First-principles data

- gold(I) iodide (AuI) [No. 63]: r2SCAN+D4 elastic shear modulus 7 GPa, modulus of elasticity 17 GPa
- Mg$_{2}$MoO$_{4}$ [No. 91]: r2SCAN+U elastic shear modulus 66 GPa, modulus of elasticity 172 GPa
- Ba$_{2}$VO$_{4}$ [No. 14]: r2SCAN+U+rVV10 elastic shear modulus 34 GPa, modulus of elasticity 87 GPa
- Na$_{2}$Ni$_{3}$O$_{5}$ [No. 12]: r2SCAN+U+rVV10 elastic shear modulus 73 GPa, modulus of elasticity 188 GPa
- CsGdCdSe3 [Cmcm]: r2SCAN+rVV10 elastic shear modulus 17.5 GPa, modulus of elasticity 43.1 GPa, Poisson ratio 0.23, mass per unit volume 5.63 g cm⁻³, incompressibility K 25.1 GPa, A^U 0.96 [measured: density = 5.621 g/cm³ (orthorhombic, 153 K, calculated from X-ray cell)]
- Mg$_{3}$NiO$_{4}$ [No. 65]: r2SCAN+U elastic shear modulus 129 GPa, modulus of elasticity 311 GPa, Poisson ratio 0.21, mass per unit volume 4.39 g cm⁻³, incompressibility K 178 GPa, A^U 0.05
- Ta$_{2}$Be$_{17}$ [No. 166]: r2SCAN elastic shear modulus 169 GPa, modulus of elasticity 367 GPa [measured: Young's modulus = 310 GPa (266 K)]
- Zr$_{2}$Au$_{3}$ [No. 129]: r2SCAN elastic shear modulus 54.7 GPa, modulus of elasticity 147 GPa, Poisson ratio 0.34, mass per unit volume 13.4 g cm⁻³, incompressibility K 151 GPa, A^U 1.4
- ScCrN$_{2}$ [No. 166]: r2SCAN elastic shear modulus 186 GPa, modulus of elasticity 444 GPa, Poisson ratio 0.19, mass per unit volume 5.21 g cm⁻³, incompressibility K 238 GPa, A^U 0.03
- BaCu$_{4}$P$_{10}$ [No. 160]: r2SCAN elastic shear modulus 47.4 GPa, modulus of elasticity 119 GPa, Poisson ratio 0.26, mass per unit volume 4.08 g cm⁻³, incompressibility K 82.3 GPa, A^U 0.77
- Sb2OSeS [C2/m]: r2SCAN+rVV10 elastic shear modulus 20.5 GPa, modulus of elasticity 50.1 GPa, Poisson ratio 0.22, mass per unit volume 5.39 g cm⁻³, incompressibility K 26.8 GPa, A^U 2.7
- olivine-type Ca$_{2}$SnS$_{4}$: r2SCAN elastic shear modulus 19 GPa, modulus of elasticity 49 GPa
- NiPt$_{4}$Zn$_{5}$ [No. 123]: r2SCAN elastic shear modulus 70.6 GPa, modulus of elasticity 189 GPa, Poisson ratio 0.34, mass per unit volume 14.2 g cm⁻³, incompressibility K 191 GPa, A^U 0.95
- Li$_{2}$Mn$_{5}$Si$_{5}$O$_{16}$ [No. 1]: r2SCAN+U elastic shear modulus 24 GPa, modulus of elasticity 63 GPa
- Zr3IrS [Cmcm]: r2SCAN elastic shear modulus 65.9 GPa, modulus of elasticity 171 GPa, Poisson ratio 0.30, mass per unit volume 8.37 g cm⁻³, incompressibility K 140 GPa, A^U 0.27
- Zr3BN [Cmcm]: r2SCAN elastic shear modulus 93 GPa, modulus of elasticity 236 GPa
- NaFe$_{2}$F$_{6}$ [No. 102]: r2SCAN+U elastic shear modulus 29.1 GPa, modulus of elasticity 77.9 GPa, Poisson ratio 0.34, mass per unit volume 3.69 g cm⁻³, incompressibility K 79.8 GPa, A^U 2.0
- CuSbS$_{3}$ [No. 14]: r2SCAN+rVV10 elastic shear modulus 12 GPa, modulus of elasticity 32 GPa
- CaMg$_{2}$F$_{6}$ [No. 12]: r2SCAN elastic shear modulus 35 GPa, modulus of elasticity 90 GPa
- Pb$_{3}$Ru$_{3}$O$_{10}$ [No. 164]: r2SCAN elastic shear modulus 86 GPa, modulus of elasticity 216 GPa
- NdNiPt$_{2}$Si [No. 99]: r2SCAN elastic shear modulus 73 GPa, modulus of elasticity 192 GPa
- C$_{7}$H$_{7}$CuNO$_{6}$ [No. 15]: r2SCAN+rVV10 elastic shear modulus 19.4 GPa, modulus of elasticity 49.5 GPa, Poisson ratio 0.28, mass per unit volume 2.24 g cm⁻³, incompressibility K 25.4 GPa, A^U 4.9
- MgMn$_{6}$O$_{12}$ [No. 9]: r2SCAN elastic shear modulus 84 GPa, modulus of elasticity 205 GPa
- Y$_{6}$ScZn$_{2}$ [No. 12]: r2SCAN elastic shear modulus 24.4 GPa, modulus of elasticity 62.6 GPa, Poisson ratio 0.28, mass per unit volume 4.77 g cm⁻³, incompressibility K 47.5 GPa, A^U 1.1
- Bi4GeS7 [P-3m1]: r2SCAN+rVV10 elastic shear modulus 23 GPa, modulus of elasticity 58 GPa
- Hg$_{3}$BeS$_{4}$ [No. 121]: r2SCAN elastic shear modulus 22.3 GPa, modulus of elasticity 60.2 GPa, Poisson ratio 0.35, mass per unit volume 6.84 g cm⁻³, incompressibility K 66.8 GPa, A^U 0.76
- luzonite Ga3AlAs4 [P-43m]: r2SCAN elastic shear modulus 47 GPa, modulus of elasticity 116 GPa
- ZrAl$_{4}$C$_{4}$ [No. 164]: r2SCAN elastic shear modulus 130 GPa, modulus of elasticity 317 GPa
- LaPd$_{5}$ [No. 191]: r2SCAN elastic shear modulus 46.4 GPa, modulus of elasticity 125 GPa, Poisson ratio 0.35, mass per unit volume 10.1 g cm⁻³, incompressibility K 140 GPa, A^U 0.05
- SrSn$_{2}$Te$_{3}$ [No. 164]: r2SCAN+rVV10 elastic shear modulus 26.1 GPa, modulus of elasticity 65.0 GPa, Poisson ratio 0.25, mass per unit volume 5.79 g cm⁻³, incompressibility K 42.5 GPa, A^U 2.2
- filled skutterudite SrRu$_{4}$Sb$_{12}$: r2SCAN elastic shear modulus 52.4 GPa, modulus of elasticity 134 GPa, Poisson ratio 0.28, mass per unit volume 7.92 g cm⁻³, incompressibility K 101 GPa, A^U 0.30
- SrPt4B4 [I4/m]: r2SCAN elastic shear modulus 35.6 GPa, modulus of elasticity 100 GPa, Poisson ratio 0.41, mass per unit volume 12.2 g cm⁻³, incompressibility K 180 GPa, A^U 1.1